{"compound": "Mg3Rh2Si", "space_group": "Fd-3m", "method": "r2SCAN", "reflectance (450 nm) [%]": 58, "reflectance (550 nm) [%]": 52, "reflectance (633 nm) [%]": 57, "reflectance (650 nm) [%]": 56}
{"compound": "Mg8ZnIn2", "space_group": "Immm", "method": "r2SCAN", "reflectance (450 nm) [%]": 83, "reflectance (550 nm) [%]": 81, "reflectance (633 nm) [%]": 79, "reflectance (650 nm) [%]": 79}
{"compound": "CaZn2Ga", "space_group": "Amm2", "method": "r2SCAN", "reflectance (450 nm) [%]": 62, "reflectance (550 nm) [%]": 60, "reflectance (633 nm) [%]": 65, "reflectance (650 nm) [%]": 66}
{"compound": "Ca4IrAu", "space_group": "C2/c", "method": "r2SCAN", "reflectance (450 nm) [%]": 46, "reflectance (550 nm) [%]": 56, "reflectance (633 nm) [%]": 58, "reflectance (650 nm) [%]": 59}
{"compound": "Sn3Se3S", "space_group": "Cmcm", "method": "r2SCAN+rVV10", "reflectance (450 nm) [%]": 50, "reflectance (550 nm) [%]": 44, "reflectance (633 nm) [%]": 41, "reflectance (650 nm) [%]": 41}
{"compound": "CaZrIr2Al", "space_group": "I-4m2", "method": "r2SCAN", "reflectance (450 nm) [%]": 50, "reflectance (550 nm) [%]": 44, "reflectance (633 nm) [%]": 49, "reflectance (650 nm) [%]": 48}
{"compound": "La2NiGa7", "space_group": "I4_1md", "method": "r2SCAN", "reflectance (450 nm) [%]": 57, "reflectance (550 nm) [%]": 58, "reflectance (633 nm) [%]": 57, "reflectance (650 nm) [%]": 57}
{"compound": "LaAuZn2", "space_group": "Cmcm", "method": "r2SCAN", "reflectance (450 nm) [%]": 55, "reflectance (550 nm) [%]": 61, "reflectance (633 nm) [%]": 56, "reflectance (650 nm) [%]": 56}
{"compound": "Ca7Al13", "space_group": "P-3m1", "method": "r2SCAN", "reflectance (450 nm) [%]": 59, "reflectance (550 nm) [%]": 58, "reflectance (633 nm) [%]": 55, "reflectance (650 nm) [%]": 55}
{"compound": "Ca2RhIr3P4", "space_group": "P-4m2", "method": "r2SCAN", "reflectance (450 nm) [%]": 39, "reflectance (550 nm) [%]": 50, "reflectance (633 nm) [%]": 55, "reflectance (650 nm) [%]": 56}
{"compound": "La2RhTl8", "space_group": "P4/mmm", "method": "r2SCAN", "reflectance (450 nm) [%]": 56, "reflectance (550 nm) [%]": 64, "reflectance (633 nm) [%]": 69, "reflectance (650 nm) [%]": 70}
{"compound": "BaCaSn4", "space_group": "F-43m", "method": "r2SCAN", "reflectance (450 nm) [%]": 55, "reflectance (550 nm) [%]": 68, "reflectance (633 nm) [%]": 75, "reflectance (650 nm) [%]": 76}